Simulation summary

According to AMSET (on r2SCAN's bands), MgZnTe₂ in I-42d (wavelength: 355, thickness: 2000, diameter: 80, bias: 5, gap: HSE06, bands: semilocal) has a μ_e in the photodiode of 329.5 cm²/Vs and a hole drift mobility in the photodiode of 39.3 cm²/Vs.

According to AMSET (on r2SCAN's bands), Bi12SiO20 in I23 (wavelength: 248, thickness: 2000, diameter: 50, bias: 3, gap: HSE06, bands: semilocal, permittivity: 56) (remark: with an input set by hand) has a μ_e in the photodiode of 12.3 cm²/Vs and a hole drift mobility in the photodiode of 5.2 cm²/Vs.

According to AMSET (on r2SCAN's bands), CdZn₂Ge₃As₂P₄ in Fdd2 has a μ_e in the photodiode of 2149.4 cm²/Vs and a hole drift mobility in the photodiode of 336.9 cm²/Vs.

According to AMSET (on HSE06's bands), Al32O47 in C2 (wavelength: 193, thickness: 2000, diameter: 50, bias: 3, gap: HSE06, bands: hse06) has a μ_e in the photodiode of 102.6 cm²/Vs and a hole drift mobility in the photodiode of 3.8 cm²/Vs.